zinc-blende AlN, Si at the N position by r2SCAN with HSE06 band edges (remark: further charges may be stable) → zero phonon line (hole capture at charge -1) 3.25 eV
TaNb₃Se₆ in P6₃22, hexagonal by r2SCAN → nearest neighbours (Ta–Se) 2.60 Å, nearest neighbours (Nb–Se) 2.61 Å
chalcopyrite MgSiP₂, Rh at the Mg position, 1/16 substitution by PBEsol → substitution energy 1.61 eV
TlAgAu₂F₈ in I-4, tetragonal by HSE06 → computed band gap 3.02 eV
Au(111) [Fm-3m] covered by NbSi₂(10-11) [P6₂22] by r2SCAN+rVV10 → work of separation 2.65 J/m², shortest distance across 2.42 Å, contact potential -0.682 eV
CaPdF₄ in I4/mcm, tetragonal by r2SCAN+rVV10 → static dielectric constant 6.0
K₂CeCrSe₄ in P2/m, monoclinic by HSE06 → computed least direct gap 1.60 eV
Bi₃Te₂S in P-3m1, trigonal, CB electrons by r2SCAN+SOC (remark: The undoped crystal's own electrons and holes change the coefficient by 10 μV/K or more up to 10²⁰ per cm³ at 300 K, up to 10²⁰ at 600 K and up to 10²¹ at 900 K, and the second set's often at heavier doping and lower temperature too. Those values, of which some even have their sign reversed, hang on the gap, and on giving electrons and holes the same relaxation time. r2SCAN usually makes a gap too narrow. HSE06 gives these bands a gap of 0.04 eV) → Seebeck coefficient at 300 K (doping 1e+18 per cm³) 80 μV/K, Seebeck coefficient at 300 K (doping 1e+20 per cm³) -142 μV/K
Co₃Si in Fm-3m, cubic by r2SCAN → density 7.99 g/cm³, energy above competing phases -1 meV/atom, cohesive energy 4.95 eV/atom, states at Fermi level 0.70 per eV per atom
Mg₂NiIr₃Sn₄ in P-4m2, tetragonal by r2SCAN → width of hyperbolic range 0.00 eV, mean interband ε2 from 800 to 2500 nm 37
Zr4CoPd in I422 by HSE06 → volume 19.1 Å³ per atom
Si₆CGe₅ in C222, orthorhombic, neutral native Ge interstitial, 24-atom cell, μ_i = μ_i(pure element) by SevenNet-0+D3(BJ) (machine-learned potential) → formation energy 1.80 eV
YSbSe in P4/nmm, tetragonal by r2SCAN+D4 → energy above competing phases -13 meV/atom
ZrPtSi₃ in P2/m, monoclinic by r2SCAN → electrons per atom (filled shells, Zr 4d) 3.2, band centre from the Fermi level (filled shells, Zr 4d) -2.74 eV, electrons per atom (filled shells, Pt 5d) 8.9, band centre from the Fermi level (filled shells, Pt 5d) -5.46 eV, electrons per atom (filled shells, Si 3p) 2.9, band centre from the Fermi level (filled shells, Si 3p) -4.76 eV
CaB₄S₇ in Pmn2₁, orthorhombic, H interstitial by DD-RSH-CAM → transition level above valence band (+1/-1) 2.06 eV, transition level below conduction band (+1/-1) 2.12 eV
Sr₂SnS₅ in P2₁2₁2, orthorhombic, (041)-oriented surface, terminated by S (out of SnS₅), with Sr₄S₃, 2 S, SnS₄ (out of SnS₅) and Sn beneath, from the bulk band edges by HSE06 → surface electron affinity 3.83 eV
Sc6NS5 in C2/m by r2SCAN → states at the Fermi level per eV per atom of its element (Sc 3d) 0.80, states at the Fermi level per eV per atom of its element (N 2p) 0.034, states at the Fermi level per eV per atom of its element (S 3p) 0.056
Li₅SbS₃I₂ in Pnnm, orthorhombic by r2SCAN+SOC → valence spin splitting 0.00 meV, valence spin splitting coefficient α 0.00 eV Å, conduction spin splitting 0.00 meV, conduction spin splitting coefficient α 0.00 eV Å
SmFe₂Ge₂ in I4/mmm, tetragonal by r2SCAN → resistivity times mean free path along worst axis 20.2 ×10⁻¹⁶ Ω m², spin polarisation of current 63 %
AgRuF6 in R-3 by r2SCAN and HSE06 → strongest infrared line 606 cm-1, strongest infrared line's intensity 1442 km/mol, total infrared intensity 2443 km/mol, highest polar longitudinal frequency 696 cm-1
CuZnAl₄ in I4₁/amd, tetragonal by BEEF-vdW → volume 17.1 Å³ per atom
zircon (ZrSiO₄), Zr-on-Si antisite defect by r2SCAN with HSE06 band edges → unpaired electrons (charge +3) 1, unpaired electrons (charge +2) 0.00, unpaired electrons (charge 0) 0.00
Ba4As9P3 in P1 by r2SCAN → formation energy -0.78 eV per atom
SrZrWO₆ in P-31c, trigonal by r2SCAN → electron mass (in the ab plane) 3.3 m_e, electron mass (along c) 3.4 m_e